Computed values

Calculations on monoclinic Ca2MnTaO6 (#11) with r2SCAN+U yield an electron mass (along b) of 0.70 m_e and an electron mass (at 39° from the normal to the bc plane) of 7.9 m_e.
Calculations on orthorhombic CrOF (#59) with r2SCAN+U+rVV10 yield a shear modulus of 62 GPa and a Young's modulus of 149 GPa.
Calculations on monoclinic CsKWO2F4 (#8) (+1.5% biaxial strain in the (001) plane) with r2SCAN meta-GGA yield a static permittivity of 9.4.
With r2SCAN meta-GGA, we obtain for hexagonal YCo4B (#191) (remark: without LO-TO splitting) a top optical phonon of 618 cm⁻¹.